Simulation summary

crystal  space group  system  method  remark  result  experimental value
BaAlAuGa2  #44  -  PET-OMat-S (machine-learned potential)  -  B_0 52 GPa  -
dimagnesium silicate  #164  H on the O site (H(O)) (site 1 of 2), substituted fraction x = 1/24  MACE-MPA-0 (machine-learned potential)  -  substitutional energy 6.03 eV  -
AgGeTeO6  #15  -  r2SCAN and HSE06  -  low-frequency dielectric constant 10.7  -
Pd4Pt3Au2  C2/m  -  r2SCAN meta-GGA  -  ⟨q_Bader⟩(Pd) 0.10 e; ⟨q_Bader⟩(Pt) -0.14 e; ⟨q_Bader⟩(Au) 0.01 e  -
Sc46Ta15Al47  #225  -  r2SCAN meta-GGA  the magnetic order is undecided  maximum local magnetic moment 0.21 μB; μ_0M 0.01 T; absolute spin polarisation at the Fermi level 14 %  -
NaMnAs  #129  -  r2SCAN + spin-orbit coupling  -  magnetocrystalline anisotropy constant 0.57 MJ/m³; magnetocrystalline anisotropy energy 0.22 meV per magnetic atom  -
Ca4MgZnO6  #12  -  DFT (PBEsol)  -  average ε_∞ 4.048; long-wavelength index of refraction (isotropic average) 2.012  -
Tl4SnSe3  I4/mcm  -  r2SCAN+rVV10  -  ΔE_f -0.41 eV atom⁻¹  -
Ba3Al2P4  #62  -  r2SCAN+rVV10 and r2SCAN  -  wavenumber ν̃ of the most intense IR line 360 1/cm; maximum IR mode intensity 808 km/mol; total integrated IR intensity 5318 km/mol; ω_LO,max 439 1/cm  -
Sc(AsF6)F2  #14  -  r2SCAN+rVV10  -  theoretical energy band gap 5.88 eV  -
VIrSi  #216  (111) face  r2SCAN meta-GGA  may be polar  E_surf 2.19 J/m^2  -
Ta2NiAu  P4mm  -  SevenNet-0 (machine-learned potential)  doubtful: it relaxed to a cell whose proportions differ from the given one's by over 8%  mean atomic volume 16.3 Å^3/atom  -
CoPd2Ag  #187  -  r2SCAN meta-GGA  -  net spin moment 0.65 μB per atom  -
Bi2S2ICl  #25  -  r2SCAN+rVV10 shifted to the HSE06 gap  -  refractive index along the a axis at 589 nm 3.24; b-axis refractive index at 589 nm 5.12; n_c(589 nm) 3.04  -
2H-niobium(IV) selenide  -  shear strain of +1.5% between the [1-100] and [0001] directions  r2SCAN+D3(BJ)  without LO-TO splitting  top zone-centre optical mode 301 1/cm  -
LaY2TaO7  #63  at 300 kelvin  r2SCAN meta-GGA  -  cubic anharmonic force as a percentage of the harmonic force at classical thermal displacements 14; % of heat-carrying phonon scattering from 4ph processes 7; percentage contribution of tunneling to thermal conductivity 13  -
B20 cobalt monogermanide  #198  -  r2SCAN meta-GGA  -  shear modulus 83.7 GPa; Young's modulus E 213 GPa; Poisson coefficient 0.27; density 9.05 g/cm3; bulk modulus of elasticity 154 GPa; A^U 0.09  CoGe (Ni3Sn4 type, C2/m): density = 8.24 g/cm³ (pycnometric)
BaTi2O5  Pnma  Ta on Ti's site, site 4c at 0.27 0.25 0.9  HSE06 hybrid DFT  further charges may be stable  ε(+/0) − E_v 4.18 eV; E_c − ε(+/0) 0.36 eV  -
Ti2CN  #123  -  r2SCAN meta-GGA  -  net spin moment 0.00 μB per atom  -
TlAgHgF6  P42nm  -  r2SCAN meta-GGA  -  volume-normalized absorption cross section of a small nanosphere in water (400–700 nm) 4.0 μm²/μm³; volume-normalized absorption cross section of a small nanosphere in water (700–1350 nm) 2.0 μm²/μm³  -
CaIn2Sb2  #166  -  r2SCAN+rVV10  -  average Bader volume of Ca 15.5 Å^3; average Bader volume of In 28.9 Å^3; average Bader volume of Sb 42.8 Å^3  -
MnIr4CuGa2  #123  -  SCAN  not the ground state  net spin moment 0.47 μB per atom  -
amorphous 60Al2O3-34La2O3-6Ta2O5 (mol%)  -  -  r2SCAN with HSE06's shift  a learned potential made the glass  theoretical Tauc gap energy E_T 5.717 eV; refractive index (633 nm) 1.847  -
ZrVSi  P4/nmm  -  r2SCAN meta-GGA  -  worst-axis ρ_0λ 37.8 ×10⁻¹⁶ Ω m²  -